Calculated properties

[r2SCAN] Ru2Ta (space group Cmmm): formation energy per atom = -0.27 eV per atom